| Crystal | Symmetry | Functional | Remark | Relative change in magnetic moment per unit volumetric strain, (dM/M)/(dV/V) | Hydrostatic bulk modulus [GPa] |
|---|---|---|---|---|---|
| AgPdCl<sub>2</sub>F<sub>4</sub> | No. 2 | r2SCAN meta-GGA | - | 0.05 | 31.8 |
| V<sub>3</sub>Mn<sub>2</sub>Al | No. 99 | r2SCAN meta-GGA | - | 2.58 | 83.7 |
| V<sub>4</sub>SnC<sub>2</sub>S | No. 187 | r2SCAN meta-GGA | - | 6.83 | 163 |
| Sr<sub>8</sub>AlRh<sub>3</sub>O<sub>16</sub> | No. 121 | r2SCAN meta-GGA | - | 0.10 | 132 |
| Zr4Co3Ge | Pm | r2SCAN meta-GGA | - | 4.40 | 124 |
| TiV<sub>3</sub>Te<sub>8</sub> | No. 166 | r2SCAN+rVV10 | - | 0.46 | 26.0 |
| YbPdSb | No. 216 | r2SCAN meta-GGA | - | -0.81 | 83.9 |
| MnTi3V2(PO4)6 | R3 | r2SCAN+U | - | 0.04 | 127 |
| CeMg<sub>3</sub> | No. 225 | r2SCAN meta-GGA | - | 0.47 | 37.1 |
| Sr₃CeFe₂O₉ | P3̄m1 | r2SCAN+U | - | 0.31 | 135 |
| Y2CoIrAl | Imm2 | r2SCAN meta-GGA | - | 2.56 | 107 |
| Ba21Ge2O5 | Fd-3m | r2SCAN meta-GGA | - | 0.09 | 17.0 |
| NdFe₄Al₈ | I4/mmm | r2SCAN meta-GGA | 4f moments left out | 1.71 | 111 |
| FeRuIrAl | F-43m | r2SCAN meta-GGA | - | 0.38 | 244 |
| FeNi4 | I4/m | r2SCAN meta-GGA | - | 0.62 | 209 |
| Ba<sub>4</sub>Nb<sub>3</sub>VO<sub>12</sub> | No. 229 | r2SCAN+U | - | 1.56 | 158 |
| TbCr<sub>4</sub>Al<sub>8</sub> | No. 139 | r2SCAN meta-GGA | 4f moments left out | 0.99 | 97.2 |
| Sr3Ca2Bi3 | P63/mcm | r2SCAN+rVV10 | - | -0.15 | 32.5 |
| La<sub>4</sub>Co<sub>2</sub>Zn<sub>3</sub> | No. 10 | r2SCAN meta-GGA | - | 1.17 | 48.2 |
| TiVW | No. 156 | r2SCAN meta-GGA | - | 4.66 | 174 |
| Ba<sub>6</sub>Rh<sub>5</sub>O<sub>15</sub> | No. 155 | r2SCAN meta-GGA | - | 10.7 | 90.4 |
| Hf2Co12P7 | P-6 | r2SCAN meta-GGA | - | 0.93 | 234 |
| TiFeRh<sub>6</sub> | No. 123 | r2SCAN meta-GGA | - | 0.68 | 248 |
| CaCoC<sub>2</sub> | No. 38 | r2SCAN meta-GGA | - | 1.86 | 104 |